DFT results

r2SCAN+U gives MgMn2Sb4O12 in P1 an elastic constant (C45) of 32.9 GPa, an elastic constant (C46) of -20.1 GPa and an elastic constant (C56) of -11.3 GPa.